First-principles data

Crystal	Space group	Method	Result
K2NiCrSe4	Fddd	r2SCAN	mean sphere-integrated spin moment per Cr atom 1.75 Bohr magnetons
Ba-Mg-In compound Ba8MgIn2	Immm, orthorhombic	r2SCAN	mean sphere-integrated spin moment per Mg atom 0.13 Bohr magnetons; mean sphere-integrated spin moment per In atom 0.13 Bohr magnetons